First-principles data

Ti₂In₂O₇ [No. 12]
functional: self-consistent phonons (a learned potential corrected by r²SCAN, on DFT's structure as the potential relaxed it when warm)
temperature from which it is stable by SCPH in a potential corrected to r2SCAN: 0.0 K
anharmonicity σ, without zero-point motion, at 300 K by SCPH in a potential corrected to r2SCAN: 0.22
static frequency of the softest mode that doubles the cell at 300 K by SCPH in a potential corrected to r2SCAN: 46 cm⁻¹
static frequency of the lowest optical mode at Γ at 300 K by SCPH in a potential corrected to r2SCAN: 108 cm⁻¹
lowest static frequency in the superlattice at 300 K by SCPH in a potential corrected to r2SCAN: 46 cm⁻¹
vibrational entropy at 300 K by SCPH in a potential corrected to r2SCAN: 216 J/(mol K)

IrNaSe₂ [No. 227]
functional: self-consistent phonons (a learned potential corrected by r²SCAN+rVV10, on DFT's structure as the potential relaxed it when warm)
temperature from which it is stable by SCPH in a potential corrected to r2SCAN: 0.0 K
anharmonicity σ, without zero-point motion, at 300 K by SCPH in a potential corrected to r2SCAN: 0.19
static frequency of the softest mode that doubles the cell at 300 K by SCPH in a potential corrected to r2SCAN: 43 cm⁻¹
static frequency of the lowest optical mode at Γ at 300 K by SCPH in a potential corrected to r2SCAN: 53 cm⁻¹
lowest static frequency in the superlattice at 300 K by SCPH in a potential corrected to r2SCAN: 43 cm⁻¹
vibrational entropy at 300 K by SCPH in a potential corrected to r2SCAN: 131.2 J/(mol K)